Calculated properties

With r²SCAN+rVV10, we obtain for rubidium dysprosium erbium sulfide (Rb3Dy2ErS6) (space group No. 12) (remark: 4f levels left out) an energy above hull of 0.0 meV/atom and a density of 4.88 g/cm³.

Calculations on Fr3NbTeS3 (space group No. 160) with r²SCAN+rVV10 yield an energy above hull of 45 meV/atom, a density of 5.16 g/cm³ and a formation energy with spin-orbit coupling of -1.303 eV/atom.